DFT-r2SCAN gives Ga3Y2Zn2 (space group No. 63) an electronic DOS at the Fermi energy of 0.27 per eV per atom.

r2SCAN+rVV10 gives the (116) surface of AgIn2AsS2 (space group I-4m2) (ending in AgIn2AsS2 over AgIn2AsS2) an isotropic surface stress f (tensile positive) of 0.4 N/m.

PBEsol+D3 predicts that a (010) slab of BiSTe (space group No. 12) (6.4 Å thin film) has a computed VBM–CBM gap of 0.00 eV.

DFT-r2SCAN predicts that Ge4Ir2Y3 (space group No. 12) has an interband ε2 averaged over 800–2500 nm of 31.